{"formula": "GaAs5Se6Te3", "sg": "P3m1, trigonal", "xc": "rev-vdW-DF2", "unit-cell volume (15 atoms) [Å³]": 367.6}
{"formula": "NaLaTi2O6", "sg": "I-42m, tetragonal", "xc": "SevenNet-0 (machine-learned potential)", "unit-cell volume [Å³]": 235.6, "number of formula units Z": 2, "volume per atom [Å³]": 11.78}
{"formula": "Cs2Zn3S4", "sg": "Ibam, orthorhombic", "xc": "DFT-PBEsol", "unit-cell volume [Å³]": 890.6, "number of formula units Z": 4}
{"formula": "Li9BN4", "sg": "P2/m", "xc": "DFT-r2SCAN", "unit-cell volume (Z = 1) [Å³]": 134.8}